Computed values

HSE06+D3 gives a nanosheet of ordered WS$_{1.5}$Te$_{0.5}$ [P2/m] (2-layer-thick film) a cleavage energy of 0.37 J/m2.
MACE-MPA-0+D3(BJ) (machine-learned potential) predicts that a sheet of HfSnSe4 [P21/m] (1 layer) has a cleavage energy of 0.37 J/m2.
rVV10 predicts that a sheet of Mn2Ga2Se5 [P-3m1] (1 layer) (remark: not the ground state) has a cleavage energy of 0.35 J/m2.
PET-MAD-S 1.6+D3(BJ) (machine-learned potential) predicts that a nanosheet of NaH$_2$I [P2$_1$/m] (2-layer-thick film) (remark: doubtful) has a cleavage energy of 0.13 J/m2.
r²SCAN+D3(BJ) predicts that a sheet of HfZrVS6 [P312] (2 layers) has a cleavage energy of 0.34 J/m2.
PET-OMat-S+D3(BJ) (machine-learned potential) predicts that a nanosheet of YHBrI [P6$_3$mc] (2-layer-thick film) has a cleavage energy of 0.28 J/m2.
HSE06+D3 predicts that a nanosheet of HfSe$_3$ [P2$_1$/m] (2-layer-thick film) has a cleavage energy of 0.27 J/m2.
MACE-MPA-0+D3(BJ) (machine-learned potential) gives a sheet of Sn2S3Se [Cm] (2 layers) a cleavage energy of 0.37 J/m2.
rVV10 gives a nanosheet of Bi$_2$Te$_3$ [R3m] (3-layer-thick film) a cleavage energy of 0.41 J/m2.
rVV10 gives a nanosheet of TaSiTe [P4/nmm] (thickness 1 layer) a cleavage energy of 0.52 J/m2.
r²SCAN+D3(BJ) predicts that a nanosheet of ScI$_3$ [R-3] (2-layer-thick film) has a cleavage energy of 0.21 J/m2.
HSE06+D3 gives a nanosheet of PdLi$_2$I$_6$ [P-31m] (2-layer-thick film) a cleavage energy of 0.14 J/m2.
rVV10 predicts that a nanosheet of Ni$_3$IrSe$_8$ [P-3m1] (3-layer-thick film) has a cleavage energy of 0.73 J/m2.
r²SCAN+D3(BJ) predicts that a nanosheet of CdI$_2$ [R-3m] (thickness 1 layer) has a cleavage energy of 0.19 J/m2.
r²SCAN+D3(BJ) predicts that a nanosheet of Sn$_2$VSe$_6$ [C2/m] (2-layer-thick film) has a cleavage energy of 0.33 J/m2.
HSE06+D3 predicts that a nanosheet of MoWS$_3$Te [Pm] (thickness 1 layer) has a cleavage energy of 0.31 J/m2.
r²SCAN+rVV10 predicts that a nanosheet of SnWS$_4$ [Pmmn] (4-layer-thick film) has a cleavage energy of 0.37 J/m2.
HSE06+D3 predicts that a nanosheet of BiYO$_2$I$_2$ [P4mm] (thickness 1 layer) has a cleavage energy of 0.19 J/m2.
HSE06+D3 predicts that a sheet of TiCl2 [C2/m] (1 layer) has a cleavage energy of 0.22 J/m2.
r²SCAN+D3(BJ) gives a sheet of WMoS3Se [P2/m] (2 layers) a cleavage energy of 0.48 J/m2.
MACE-MPA-0+D3(BJ) (machine-learned potential) predicts that a sheet of Sb6Se4Te5 [C2/m] (1 layer) has a cleavage energy of 0.43 J/m2.
SevenNet-0+D3(BJ) (machine-learned potential) predicts that a nanosheet of PtSnS$_3$Se [Cm] (2-layer-thick film) has a cleavage energy of 0.43 J/m2.